formula & symmetry & theory & remark & result \\
\hline
Ru3Ga & Fm-3m & HSE & - & unit-cell volume 222.5 Å³; number of atoms in the cell 16 \\
Bi2TiAlO6 & P4/mmm & SevenNet-l3i5 (machine-learned potential) & - & volume of the unit cell (10 atoms) 116.6 Å³ \\
Cs₂La₉S₉ & I4/mmm & r²SCAN & - & unit cell volume 1246 Å³; number of formula units Z 2 \\
fcc Fe & Fm3̄m & GGA-PBE & not the ground state & unit cell volume (4 atoms) 42.17 Å³; volume per atom 10.54 Å³ \\